DFT results

crystal; space group; functional; volume of the conventional unit cell (Z = 2) [Å³]
Al2Ni5Y; I4/mmm; DFT-PBEsol; 204.3